GaAgTeSe (#9) was studied in r2SCAN+rVV10, where its formation energy equals -0.40 eV per atom. Within r2SCAN+rVV10, Bi<sub>2</sub>InAg<sub>2</sub> (#11) is found to have a formation energy of 0.07 eV per atom.